r²SCAN gives Ba8InGa2 (Imm2) a Ba 5d projected DOS at the Fermi level (states/eV per Ba atom) of 0.47, an In 5s projected DOS at the Fermi level (states/eV per In atom) of 0.008, an In 5p projected DOS at the Fermi level (states/eV per In atom) of 0.63, a Ga 4s projected DOS at the Fermi level (states/eV per Ga atom) of 0.016 and a Ga 4p projected DOS at the Fermi level (states/eV per Ga atom) of 0.92.
r²SCAN gives La2PtAg (P2_1/m) a La 5d projected DOS at the Fermi level (states/eV per La atom) of 1.13, a La 4f projected DOS at the Fermi level (states/eV per La atom) of 0.11, a Pt 5d projected DOS at the Fermi level (states/eV per Pt atom) of 0.13 and an Ag 4d projected DOS at the Fermi level (states/eV per Ag atom) of 0.037.
r²SCAN gives YPdGe2 (Immm) an Y 4d projected DOS at the Fermi level (states/eV per Y atom) of 0.48, a Pd 4d projected DOS at the Fermi level (states/eV per Pd atom) of 0.19, a Ge 4s projected DOS at the Fermi level (states/eV per Ge atom) of 0.040 and a Ge 4p projected DOS at the Fermi level (states/eV per Ge atom) of 0.25.
r²SCAN predicts that MoPd6Al (P4/mmm) has a Mo 4d projected DOS at the Fermi level (states/eV per Mo atom) of 1.47, a Pd 4d projected DOS at the Fermi level (states/eV per Pd atom) of 0.22 and an Al 3p projected DOS at the Fermi level (states/eV per Al atom) of 0.30.
r²SCAN predicts that Ba2Ag15Sn2 (R-3m) has a Ba 5d projected DOS at the Fermi level (states/eV per Ba atom) of 0.80, an Ag 4d projected DOS at the Fermi level (states/eV per Ag atom) of 0.052, a Sn 5s projected DOS at the Fermi level (states/eV per Sn atom) of 0.036 and a Sn 5p projected DOS at the Fermi level (states/eV per Sn atom) of 0.61.
r²SCAN predicts that Zr4ON3 (Cmmm) has a Zr 4d projected DOS at the Fermi level (states/eV per Zr atom) of 0.57, an O 2p projected DOS at the Fermi level (states/eV per O atom) of 0.068 and a N 2p projected DOS at the Fermi level (states/eV per N atom) of 0.091.
r²SCAN predicts that ScHfRuCu (P4mm) has a Sc 3d projected DOS at the Fermi level (states/eV per Sc atom) of 0.53, a Hf 5d projected DOS at the Fermi level (states/eV per Hf atom) of 0.66, a Ru 4d projected DOS at the Fermi level (states/eV per Ru atom) of 0.25 and a Cu 3d projected DOS at the Fermi level (states/eV per Cu atom) of 0.15.
r²SCAN predicts that Sc6RhPd2 (Immm) has a Sc 3d projected DOS at the Fermi level (states/eV per Sc atom) of 0.87, a Rh 4d projected DOS at the Fermi level (states/eV per Rh atom) of 0.17 and a Pd 4d projected DOS at the Fermi level (states/eV per Pd atom) of 0.10.